Calculated properties

crystal & space group & functional & result \\
\hline
Sn$_{4}$As$_{6}$P & #9 & r²SCAN+rVV10 & nearest-neighbour As–P distance 2.29 Å; nearest-neighbour Sn–As distance 2.66 Å \\
Pd4Cu3Bi & P4/mmm & r2SCAN meta-GGA & nearest-neighbour Pd–Cu distance 2.61 Å; nearest-neighbour Pd–Bi distance 2.81 Å \\
YSc$_{6}$Se$_{8}$ & #225 & r2SCAN meta-GGA & nearest-neighbour Sc–Se distance 2.73 Å; nearest-neighbour Y–Se distance 2.83 Å \\
PrLi$_{3}$Se$_{3}$ & R$\bar{3}$ & r2SCAN meta-GGA & nearest-neighbour Li–Se distance 2.57 Å; nearest-neighbour Pr–Se distance 2.97 Å \\
In5Al & P4/mmm & r2SCAN meta-GGA & nearest-neighbour In–Al distance 3.08 Å; NN In–In separation 3.23 Å \\
HfTiCo2Ir2Zn2 & P-4m2 & r2SCAN meta-GGA & nearest-neighbour Co–Zn distance 2.59 Å; nearest-neighbour Ir–Zn distance 2.59 Å; nearest-neighbour Ti–Co distance 2.59 Å; nearest-neighbour Ti–Ir distance 2.59 Å; nearest-neighbour Hf–Co distance 2.66 Å \\
LiSrGe2 & Pnma & r2SCAN meta-GGA & NN Ge–Ge separation 2.47 Å; nearest-neighbour Li–Ge distance 2.64 Å; nearest-neighbour Sr–Ge distance 3.24 Å \\
Na$_{2}$PtH$_{8}$ & #12 & r2SCAN meta-GGA & NN H–H separation 0.74 Å; nearest-neighbour Pt–H distance 1.63 Å; nearest-neighbour Na–H distance 2.42 Å \\
Ni$_{2}$PdCu$_{3}$ & #166 & r2SCAN meta-GGA & nearest-neighbour Ni–Cu distance 2.52 Å; nearest-neighbour Pd–Cu distance 2.55 Å \\
Ba$_{2}$Cu$_{7}$(AsO$_{4}$)$_{6}$ & #2 & r2SCAN meta-GGA & nearest-neighbour As–O distance 1.66 Å; nearest-neighbour Cu–O distance 1.89 Å; nearest-neighbour Ba–O distance 2.62 Å \\
V$_{2}$NiGe & #11 & r2SCAN meta-GGA & nearest-neighbour Ni–Ge distance 2.49 Å; nearest-neighbour V–Ni distance 2.52 Å; nearest-neighbour V–Ge distance 2.53 Å \\
calcium tellurate & #14 & r2SCAN meta-GGA & nearest-neighbour Te–O distance 1.84 Å; nearest-neighbour Ca–O distance 2.25 Å \\
VPt$_{8}$Ga$_{2}$ & #12 & r2SCAN meta-GGA & nearest-neighbour Pt–Ga distance 2.54 Å; nearest-neighbour V–Pt distance 2.65 Å \\
barium zirconate & #74 & r2SCAN meta-GGA & nearest-neighbour Zr–O distance 2.10 Å; nearest-neighbour Ba–O distance 2.92 Å \\
AgGaCl4 & I-4 & r²SCAN+rVV10 & nearest-neighbour Ga–Cl distance 2.19 Å; nearest-neighbour Ag–Cl distance 2.57 Å \\
FrPuF$_{6}$ & #148 & r2SCAN meta-GGA & nearest-neighbour Pu–F distance 2.06 Å; nearest-neighbour Fr–F distance 3.17 Å \\
ScNiCuZn & F-43m & r2SCAN meta-GGA & nearest-neighbour Ni–Zn distance 2.62 Å; nearest-neighbour Sc–Cu distance 2.62 Å; nearest-neighbour Sc–Ni distance 2.62 Å \\
Ta$_{3}$Mn$_{2}$Ru & #123 & r2SCAN meta-GGA & nearest-neighbour Ta–Mn distance 2.62 Å; nearest-neighbour Ta–Ru distance 2.73 Å \\
Na2BiAuCl6 & P1 & r²SCAN+rVV10 & nearest-neighbour Au–Cl distance 2.29 Å; nearest-neighbour Bi–Cl distance 2.60 Å; nearest-neighbour Na–Cl distance 2.70 Å \\
YBi2InO6 & P21/c & r2SCAN meta-GGA & nearest-neighbour Bi–O distance 2.17 Å; nearest-neighbour In–O distance 2.19 Å; nearest-neighbour Y–O distance 2.26 Å \\
beta-diselenium dibromide & - & r²SCAN+rVV10 & NN Se–Se separation 2.23 Å; nearest-neighbour Se–Br distance 2.41 Å \\
Zr$_{2}$CuAs$_{3}$ & #115 & r2SCAN meta-GGA & nearest-neighbour Cu–As distance 2.62 Å; nearest-neighbour Zr–As distance 2.73 Å \\
C$_{18}$H$_{8}$Ag$_{3}$N$_{3}$O$_{3}$ & #15 & r²SCAN+rVV10 & nearest-neighbour C–H distance 1.08 Å; nearest-neighbour C–N distance 1.16 Å; NN C–C separation 1.24 Å; nearest-neighbour O–N distance 1.24 Å; nearest-neighbour Ag–C distance 2.07 Å \\
Y$_{7}$Fe$_{2}$Se$_{2}$ & #44 & r2SCAN meta-GGA & nearest-neighbour Y–Fe distance 2.81 Å; nearest-neighbour Y–Se distance 2.99 Å \\
C$_{11}$H$_{10}$F$_{2}$O$_{2}$ & #2 & r²SCAN+rVV10 & nearest-neighbour H–O distance 1.02 Å; nearest-neighbour C–H distance 1.08 Å; nearest-neighbour C–O distance 1.24 Å; nearest-neighbour C–F distance 1.34 Å; NN C–C separation 1.35 Å \\
TaCo$_{3}$Ga$_{2}$ & #123 & r2SCAN meta-GGA & nearest-neighbour Co–Ga distance 2.50 Å; nearest-neighbour Ta–Co distance 2.64 Å \\
NaBaCoF$_{6}$ & #14 & r²SCAN+U & nearest-neighbour Co–F distance 1.84 Å; nearest-neighbour Na–F distance 2.24 Å; nearest-neighbour Ba–F distance 2.58 Å \\
ordered W$_{0.625}$Mo$_{0.375}$ & #123 & r2SCAN meta-GGA & nearest-neighbour W–Mo distance 2.74 Å \\
ZrCoNi2 & P4/mmm & r2SCAN meta-GGA & NN Ni–Ni separation 2.60 Å; nearest-neighbour Zr–Co distance 2.60 Å \\
ScPt$_{2}$Cu & #139 & r2SCAN meta-GGA & nearest-neighbour Pt–Cu distance 2.75 Å; nearest-neighbour Sc–Pt distance 2.75 Å \\
manganese(II) metaphosphate & #15 & r²SCAN+U & nearest-neighbour P–O distance 1.48 Å; nearest-neighbour Mn–O distance 2.09 Å \\
SrPd$_{6}$Sb$_{4}$ & #187 & r2SCAN meta-GGA & nearest-neighbour Pd–Sb distance 2.64 Å; nearest-neighbour Sr–Sb distance 3.31 Å \\